Simulation summary

Crystal  Space group  Theory  Result
hexagonal intermetallic BaInSn  P6₃/mmc, no. 194  r2SCAN  nearest neighbours (In–Sn) 2.96 Å; nearest neighbours (Ba–In) 3.44 Å; nearest neighbours (Ba–Sn) 3.63 Å
La2YSbO7  Imma  r2SCAN  nearest neighbours (Sb–O) 1.98 Å; nearest neighbours (Y–O) 2.24 Å; nearest neighbours (La–O) 2.32 Å
tetragonal intermetallic Y₄SnBi₂  I4̄2d, no. 122  r2SCAN+rVV10  nearest neighbours (Y–Sn) 3.07 Å; nearest neighbours (Y–Bi) 3.13 Å
orthorhombic francium copper americium sulfide FrCuAm₂S₄  Cmcm, no. 63  r2SCAN+rVV10  nearest neighbours (Cu–S) 2.31 Å; nearest neighbours (Am–S) 2.76 Å; nearest neighbours (Fr–S) 3.42 Å
tetragonal intermetallic Ag₆ZnAl  P4/mmm, no. 123  r2SCAN  nearest neighbours (Ag–Ag) 2.86 Å; nearest neighbours (Ag–Al) 2.86 Å; nearest neighbours (Ag–Zn) 2.86 Å
trigonal Y₃SeS₂  P3̄m1, no. 164  r2SCAN  nearest neighbours (Y–S) 2.75 Å; nearest neighbours (Y–Se) 2.89 Å
BeAl2O4  Pnma  r2SCAN  nearest neighbours (Be–O) 1.57 Å; nearest neighbours (Al–O) 1.86 Å
triclinic C₁₈H₂₆CuN₄O₄  P1̄, no. 2  r2SCAN+rVV10  nearest neighbours (H–C) 1.08 Å; nearest neighbours (C–O) 1.24 Å; nearest neighbours (N–C) 1.34 Å; nearest neighbours (Cu–O) 1.97 Å
YbIr3B2  P6/mmm  r2SCAN  nearest neighbours (Ir–B) 2.18 Å; nearest neighbours (Yb–Yb) 2.93 Å
orthorhombic niobium ruthenium boride Nb₂RuB₂  Immm, no. 71  r2SCAN  nearest neighbours (B–B) 1.79 Å; nearest neighbours (Ru–B) 2.23 Å; nearest neighbours (Nb–B) 2.42 Å
tetragonal Li₂BaGeTe₄  I4̄2m, no. 121  r2SCAN+rVV10  nearest neighbours (Ge–Te) 2.58 Å; nearest neighbours (Li–Te) 2.83 Å; nearest neighbours (Ba–Te) 3.56 Å
triclinic C₁₀H₇F₃O₃  P1̄, no. 2  r2SCAN+rVV10  nearest neighbours (H–O) 0.99 Å; nearest neighbours (C–H) 1.08 Å; nearest neighbours (C–O) 1.23 Å; nearest neighbours (C–F) 1.34 Å; nearest neighbours (C–C) 1.38 Å
triclinic HgIn₂Se₃S  P1, no. 1  r2SCAN+rVV10  nearest neighbours (In–S) 2.48 Å; nearest neighbours (Hg–S) 2.58 Å; nearest neighbours (In–Se) 2.59 Å
tetragonal sodium chromium chloride Na₆CrCl₈  I4/mmm, no. 139  r2SCAN+U  nearest neighbours (Cr–Cl) 2.44 Å; nearest neighbours (Na–Cl) 2.78 Å
cubic intermetallic LiLu₂Ir  Fm3̄m, no. 225  r2SCAN  nearest neighbours (Li–Lu) 2.93 Å; nearest neighbours (Lu–Ir) 2.93 Å
monoclinic magnesium plutonium nitride Mg₃PuN₄  P2/c, no. 13  r2SCAN  nearest neighbours (Pu–N) 2.09 Å; nearest neighbours (Mg–N) 2.19 Å
triclinic P₂S₇  P1̄, no. 2  r2SCAN+rVV10  nearest neighbours (P–S) 1.92 Å; nearest neighbours (S–S) 2.05 Å
monoclinic thallium manganese neptunium selenide TlMnNpSe₃  P2₁/m, no. 11  r2SCAN+rVV10  nearest neighbours (Mn–Se) 2.49 Å; nearest neighbours (Np–Se) 2.90 Å; nearest neighbours (Tl–Se) 3.25 Å
orthorhombic vanadium molybdenum boride V₂MoB₄  Immm, no. 71  r2SCAN  nearest neighbours (B–B) 1.79 Å; nearest neighbours (V–B) 2.21 Å; nearest neighbours (Mo–B) 2.34 Å
K2Cr2GeSe6  C2/m  r2SCAN+rVV10  nearest neighbours (Cr–Se) 2.53 Å; nearest neighbours (Ge–Se) 2.56 Å; nearest neighbours (K–Se) 3.24 Å
monoclinic aluminum vanadium sulfide Al₂VS₄  C2/m, no. 12  r2SCAN  nearest neighbours (Al–S) 2.34 Å; nearest neighbours (V–S) 2.49 Å
orthorhombic potassium copper vanadium telluride K₂CuVTe₄  Fddd, no. 70  r2SCAN+rVV10  nearest neighbours (V–Te) 2.51 Å; nearest neighbours (Cu–Te) 2.58 Å; nearest neighbours (K–Te) 3.57 Å
orthorhombic scandium cobalt phosphide Sc₂Co₅P₃  Cmc2₁, no. 36  r2SCAN  nearest neighbours (Co–P) 2.19 Å; nearest neighbours (Sc–P) 2.55 Å; nearest neighbours (Sc–Co) 2.66 Å
orthorhombic Tl₂HgI₂Br₂  Ama2, no. 40  r2SCAN+rVV10  nearest neighbours (Hg–Br) 2.71 Å; nearest neighbours (Hg–I) 2.77 Å; nearest neighbours (Tl–Br) 3.24 Å